compound & space group & method & result \\
\hline
Nb & Im-3m & DFT-PBE & volume of the unit cell (2 atoms) 36.14 Å³ \\
orthorhombic Sc$_{2}$RuPdGa$_{4}$ & Amm2, orthorhombic & DFT-r2SCAN & volume of the unit cell 267.4 Å³; number of formula units Z 2; volume per atom 16.71 Å³ \\